Simulation summary

PBEsol+DMFT at 600 K, paramagnetic predicts that ZrMo3N4 in Pm-3m, no. 221 has a mass enhancement m*/m from DFT+DMFT of 1.28, a DMFT electronic specific heat coefficient per formula unit of 17.3 mJ/(mol K²), an instantaneous on-site magnetic moment m_inst (DMFT) of 1.724 μ_B, a long-time local moment from DMFT of 0.30 μ_B and a paramagnetic DMFT band gap of 0.0 eV.